Simulation summary

HSE06 hybrid DFT predicts that intermetallic Rh4CuIn3 [#123] has a calculated energy band gap of 0.00 eV.

r2SCAN+U gives VSi2O6 [#61] a mh* (∥ c) of 11 mₑ and an a-axis hole effective mass of 16 mₑ.

r2SCAN meta-GGA gives a neutral W vacancy (V_W) (site 2 of 3) in TaW3S2Se6 [#25] (24-atom supercell, referenced to the pure elements) (remark: doubtful: it includes the strain energy of another functional's geometry) an E_f of 4.34 eV.

HSE06 + SOC predicts that holes in BiCuO2 [P21/m] has a (PF/τ)_max (300 K) of 19 ×10¹⁰ W/(m K² s), a (PF/τ)_max (600 K) of 42 ×10¹⁰ W/(m K² s) and a (PF/τ)_max (900 K) of 52 ×10¹⁰ W/(m K² s).

r2SCAN meta-GGA gives HgB4O7 [#31] (at a temperature of 600 K) a κph ∥ a of 3.2 W/m·K, a κ_lat (b axis) of 5.4 W/m·K and a c-axis lattice thermal conductivity of 5.0 W/m·K.

r2SCAN meta-GGA gives sodium neptunium oxide (Na5NpO6) [#12] (at a temperature of 300 K) an ω at 50% κph accumulation (100 nm grains) of 85 cm-1 and an ω at 90% κph accumulation (100 nm grains) of 497 cm-1.

rSCAN gives Ir3Ag4Cu [P2/m] (on the lattice of Co3Ag4Cu) an average DOS within approximately ±0.2 eV of the Fermi level of 0.950 states/eV per atom.

Boltzmann equation in r2SCAN+rVV10 predicts that ordered Cs2ZnSn0.5Ge0.5Te4 [#22] has a fractional contribution of intermode tunnelling to κph at T = 300 K from the phonon Boltzmann equation in r2SCAN of 25.69 %, a κL anisotropy (max/min) at 300 K from the r²SCAN phonon BTE of 2.45, a lowest directional κL at 300 K (r2SCAN, phonon BTE) of 0.29 W/m·K, a ⟨Γ/ω⟩ (phonon BTE, r2SCAN, 300 K) of 4.10 % and a r²SCAN+rVV10 κl,avg at T = 300 K of 0.43 W/m·K.

r2SCAN meta-GGA predicts that the a-Be0.8Al0.2O1.1/GaN heterojunction (remark: a learned potential made the glass) has a gate insulator density ρ_ins of 2.464 g/cm³ and an insulator ε∞ of 2.612.

r2SCAN meta-GGA gives Ru7Si2O12 [#15] (remark: doubtful: the cells may be in different spin or electronic states, so their differences needn't come from the stated change; without LO-TO splitting) a highest-frequency Γ mode without LO–TO splitting of 921 cm-1.

r2SCAN+rVV10 predicts that the Mg2GeO4(110)/CoCr2O4(110) interface has an interfacial work of separation of 4.53 J m⁻² and a closest atomic contact across the interface of 1.77 angstrom.

r2SCAN+U predicts that sodium magnesium vanadium oxide (NaMg4V3O12) [#122] has a shear modulus of elasticity of 58 GPa and a Young's modulus E of 149 GPa.

r2SCAN + SOC gives electrons in tetragonal perovskite BaTiO3 a (PF/τ)_max (300 K) of 10 ×10¹⁰ W/(m K² s), a (PF/τ)_max (600 K) of 24 ×10¹⁰ W/(m K² s) and a (PF/τ)_max (900 K) of 37 ×10¹⁰ W/(m K² s).

r2SCAN meta-GGA gives intermetallic Cs4LiInSn3 [#2] a crystallographic density Dx of 4.18 g/cm³, a ΔE vs. competing phases of -14 meV atom⁻¹ and a cohesive energy per atom of 2.20 eV per atom.

r2SCAN meta-GGA gives the (100) surface of Zn2Cr3O8 [C2/m] (4.7 Å film) an average DOS within approximately ±0.2 eV of the Fermi level of 0.379 states/eV per atom, a near-EF spin polarization of 100 % and a maximum site-projected spin moment of 1.959 μ_B.

HSE06+BSE gives scheelite-type CaWO4 a binding energy of the first direct exciton of 1.440 eV, an optical gap (lowest bright exciton) of 4.562 eV and a RI at 589 nm (incl. excitons) of 2.035. Measurements on it find a refractive index of 1.92 (at 430 nm).

r2SCAN+rVV10 gives the (2 0 -1) facet of PtGeSeS2 [#12] (Se-terminated, with Pt beneath, from the bulk band edges) a surface EA of 4.51 eV.

r2SCAN+rVV10 with HSE06 band edges gives the HfSSe/ZrSSe vdW heterojunction a conduction band lineup (HfSSe measured from ZrSSe) of 0.152 eV.

r2SCAN+rVV10 with HSE06 band edges gives the Cu interstitial (Cu_i) in monoclinic As2Se3 [#14] (in the growth regime where the defect forms most readily) a formation energy with the Fermi level at midgap of 0.51 eV.

r2SCAN meta-GGA gives palladium tin telluride (Pd6Sn2Te) [#189] a density of states at the Fermi level with spin-orbit coupling of 0.33 per eV per atom.

r2SCAN + SOC gives ordered MgTe0.8S0.2 [#156] a spin splitting ΔEVB of 0.00 meV and a CB spin splitting of 0.00 meV.

r2SCAN+rVV10 predicts that the (001) surface of Y5GaS9 [P-1] (ending in S over S and Y, from the bulk band edges) has a surface EA of 3.77 eV.

PET-MAD-S 1.6 (machine-learned potential) predicts that MgZn2S2Se [#156] has a stiffness matrix element C44 of 23.40 GPa, a VRH Poisson's ratio of 0.311, a polycrystalline longitudinal elastic wave velocity vl of 5.140 km s⁻¹, a speed of sound (shear waves, polycrystal) of 2.693 km s⁻¹ and a Debye characteristic temperature from elastic data of 321.8 K.

HSE06 hybrid DFT predicts that intermetallic TaNi5 [#189] ([0001] axis strained uniaxially by -1.5%) (remark: without LO-TO splitting) has a highest-frequency Γ mode without LO–TO splitting of 308 cm-1.